1. amorphous Si68Y20B12 oxynitride with 60% N: r2SCAN+rVV10 (remark: a learned potential made the glass) longitudinal sound speed cL 7.27 km s⁻¹, shear sound velocity 4.11 km s⁻¹